First-principles data

(0001)-oriented InSnTe surface [R-3m]; r²SCAN; surface ionization energy 5.0 eV
InGaN2 [Pmc21], (010) surface, ending in InN over Ga, from the bulk band edges; HSE; surface ionization energy 5.6 eV